With r²SCAN+rVV10 shifted to the HSE06 gap, we obtain for Ba$_3$Sr$_2$Cl$_{10}$ (No. 166) a n$_∞$ of 1.70, a high-frequency dielectric constant ε$_∞$ of 2.88, a RI at 589 nm of 1.72, an optical anisotropy Δn in the long-wavelength limit of 0.000, a birefringence at a wavelength of 589 nm of 0.000 and an Abbe value of 49.
Calculations on Zr$_2$CoRhSb$_2$ (No. 6) with r²SCAN shifted to the HSE06 gap yield a n$_∞$ of 3.95, a high-frequency dielectric constant ε$_∞$ of 15.6, a RI at 589 nm of 5.23, an optical anisotropy Δn in the long-wavelength limit of 0.015, a birefringence at a wavelength of 589 nm of 0.065 and a photon energy at which the direct absorption coefficient reaches 1 μm⁻¹ of 1.99 eV.
Calculations on Ba$_4$ZrTi$_3$O$_{12}$ (No. 107) with r²SCAN shifted to the HSE06 gap yield a n$_∞$ of 2.19, a high-frequency dielectric constant ε$_∞$ of 4.79, a RI at 589 nm of 2.26, an optical anisotropy Δn in the long-wavelength limit of 0.028, a birefringence at a wavelength of 589 nm of 0.041 and an Abbe value of 23.
Calculations on TlY(SO$_4$)$_2$ (No. 164) with r²SCAN shifted to the HSE06 gap + SOC yield a n$_∞$ of 1.63, a high-frequency dielectric constant ε$_∞$ of 2.65, a RI at 589 nm of 1.64, an optical anisotropy Δn in the long-wavelength limit of 0.020, a birefringence at a wavelength of 589 nm of 0.020 and an Abbe value of 52.
Calculations on C17H16N2S3 (P-1) with r²SCAN+rVV10 shifted to the HSE06 gap yield a n$_∞$ of 1.87, a high-frequency dielectric constant ε$_∞$ of 3.50, a RI at 589 nm of 1.93, an optical anisotropy Δn in the long-wavelength limit of 0.172, a birefringence at a wavelength of 589 nm of 0.197 and an Abbe value of 18.
With r²SCAN+U+rVV10 shifted to the HSE06 gap, we obtain for TlCoScCl$_6$ (No. 5) a n$_∞$ of 1.85, a high-frequency dielectric constant ε$_∞$ of 3.43, a RI at 589 nm of 1.90, an optical anisotropy Δn in the long-wavelength limit of 0.010, a birefringence at a wavelength of 589 nm of 0.012 and an Abbe value of 26.
With r²SCAN+rVV10 shifted to the HSE06 gap, we obtain for CsGdMnSe$_3$ (No. 63) a n$_∞$ of 2.26, a high-frequency dielectric constant ε$_∞$ of 5.12, a RI at 589 nm of 2.40, an optical anisotropy Δn in the long-wavelength limit of 0.171, a birefringence at a wavelength of 589 nm of 0.242 and an Abbe value of 11.
With r²SCAN+rVV10 shifted to the HSE06 gap, we obtain for Na$_2$PbHgBr$_6$ (No. 146) a n$_∞$ of 2.05, a high-frequency dielectric constant ε$_∞$ of 4.20, a RI at 589 nm of 2.17, an optical anisotropy Δn in the long-wavelength limit of 0.010, a birefringence at a wavelength of 589 nm of 0.007 and an Abbe value of 9.6.
With r²SCAN+rVV10 shifted to the HSE06 gap, we obtain for RhIBr$_2$ (No. 12) a n$_∞$ of 2.62, a high-frequency dielectric constant ε$_∞$ of 6.86, a RI at 589 nm of 3.00, an optical anisotropy Δn in the long-wavelength limit of 0.262, a birefringence at a wavelength of 589 nm of 0.357 and a photon energy at which the direct absorption coefficient reaches 1 μm⁻¹ of 2.44 eV.
Calculations on UTeO$_5$ (No. 57) with r²SCAN shifted to the HSE06 gap + SOC yield a n$_∞$ of 2.11, a high-frequency dielectric constant ε$_∞$ of 4.43, a RI at 589 nm of 2.16, an optical anisotropy Δn in the long-wavelength limit of 0.114, a birefringence at a wavelength of 589 nm of 0.134 and an Abbe value of 27. Measurements on UTeO5 (schmitterite, Pca21) find a refractive index of 2.05 (at 589 nm, middle principal value).
Calculations on SrCo$_3$(P$_2$O$_7$)$_2$ (No. 14) with r²SCAN+U shifted to the HSE06 gap yield a n$_∞$ of 1.69, a high-frequency dielectric constant ε$_∞$ of 2.86, a RI at 589 nm of 1.71, an optical anisotropy Δn in the long-wavelength limit of 0.021, a birefringence at a wavelength of 589 nm of 0.023 and an Abbe value of 65.
Calculations on KCaI2Br (P21/m) with r²SCAN+rVV10 shifted to the HSE06 gap yield a n$_∞$ of 1.80, a high-frequency dielectric constant ε$_∞$ of 3.25, a RI at 589 nm of 1.84, an optical anisotropy Δn in the long-wavelength limit of 0.026, a birefringence at a wavelength of 589 nm of 0.031 and an Abbe value of 28.
With r²SCAN shifted to the HSE06 gap, we obtain for K$_2$U$_2$MoO$_{10}$ (No. 14) a n$_∞$ of 1.87, a high-frequency dielectric constant ε$_∞$ of 3.50, a RI at 589 nm of 1.92, an optical anisotropy Δn in the long-wavelength limit of 0.008, a birefringence at a wavelength of 589 nm of 0.027 and an Abbe value of 24.
Calculations on LaAcS$_4$ (No. 8) with r²SCAN+rVV10 shifted to the HSE06 gap yield a n$_∞$ of 2.43, a high-frequency dielectric constant ε$_∞$ of 5.93, a RI at 589 nm of 2.57, an optical anisotropy Δn in the long-wavelength limit of 0.329, a birefringence at a wavelength of 589 nm of 0.418 and an Abbe value of 14.
Calculations on GdSbBr$_6$ (No. 5) with r²SCAN+rVV10 shifted to the HSE06 gap yield a n$_∞$ of 2.07, a high-frequency dielectric constant ε$_∞$ of 4.28, a RI at 589 nm of 2.15, an optical anisotropy Δn in the long-wavelength limit of 0.056, a birefringence at a wavelength of 589 nm of 0.066 and an Abbe value of 17.
With r²SCAN shifted to the HSE06 gap, we obtain for Na$_2$Sn(BO$_3$)$_2$ (No. 148) a n$_∞$ of 1.66, a high-frequency dielectric constant ε$_∞$ of 2.75, a RI at 589 nm of 1.68, an optical anisotropy Δn in the long-wavelength limit of 0.060, a birefringence at a wavelength of 589 nm of 0.064 and an Abbe value of 58.
Calculations on Li2B3O4F3 (P212121) with r²SCAN shifted to the HSE06 gap yield a n$_∞$ of 1.42, a high-frequency dielectric constant ε$_∞$ of 2.02, a RI at 589 nm of 1.43, an optical anisotropy Δn in the long-wavelength limit of 0.045, a birefringence at a wavelength of 589 nm of 0.047 and an Abbe value of 110.
Calculations on NaSr3OsO6 (R-3c) with r²SCAN shifted to the HSE06 gap yield a n$_∞$ of 2.04, a high-frequency dielectric constant ε$_∞$ of 4.15, a RI at 589 nm of 2.14, an optical anisotropy Δn in the long-wavelength limit of 0.009, a birefringence at a wavelength of 589 nm of 0.023 and an Abbe value of 8.1.
With r²SCAN+rVV10 shifted to the HSE06 gap, we obtain for NaPuTeSe (No. 160) a n$_∞$ of 2.57, a high-frequency dielectric constant ε$_∞$ of 6.63, a RI at 589 nm of 3.20, an optical anisotropy Δn in the long-wavelength limit of 0.347, a birefringence at a wavelength of 589 nm of 1.041 and a photon energy at which the direct absorption coefficient reaches 1 μm⁻¹ of 1.91 eV.
With r²SCAN+rVV10 shifted to the HSE06 gap, we obtain for AuScSnSe3 (Pnma) a n$_∞$ of 3.58, a high-frequency dielectric constant ε$_∞$ of 12.8, a RI at 589 nm of 4.17, an optical anisotropy Δn in the long-wavelength limit of 0.220, a birefringence at a wavelength of 589 nm of 0.647 and a photon energy at which the direct absorption coefficient reaches 1 μm⁻¹ of 1.35 eV.
With r²SCAN+rVV10 shifted to the HSE06 gap, we obtain for CNS$_2$F$_5$ (No. 2) a n$_∞$ of 1.68, a high-frequency dielectric constant ε$_∞$ of 2.81, a RI at 589 nm of 1.72, an optical anisotropy Δn in the long-wavelength limit of 0.531, a birefringence at a wavelength of 589 nm of 0.606 and a photon energy at which the direct absorption coefficient reaches 1 μm⁻¹ of 4.52 eV.
Calculations on Cs$_2$AgYI$_6$ (No. 225) with r²SCAN+rVV10 shifted to the HSE06 gap yield a n$_∞$ of 2.02, a high-frequency dielectric constant ε$_∞$ of 4.09, a RI at 589 nm of 2.11, an Abbe value of 15, a photon energy at which the direct absorption coefficient reaches 1 μm⁻¹ of 3.91 eV and a calculated blueshift of the absorption onset from the bandgap of 0.23 eV.
With r²SCAN shifted to the HSE06 gap, we obtain for K$_3$Ca(CO$_3$)(PO$_4$) (No. 11) a n$_∞$ of 1.55, a high-frequency dielectric constant ε$_∞$ of 2.40, a RI at 589 nm of 1.56, an optical anisotropy Δn in the long-wavelength limit of 0.064, a birefringence at a wavelength of 589 nm of 0.067 and an Abbe value of 70.
Calculations on tetragonal NiCr$_2$O$_4$ with r²SCAN+U shifted to the HSE06 gap yield a n$_∞$ of 2.14, a high-frequency dielectric constant ε$_∞$ of 4.60, a RI at 589 nm of 2.21, an optical anisotropy Δn in the long-wavelength limit of 0.040, a birefringence at a wavelength of 589 nm of 0.054 and an Abbe value of 22.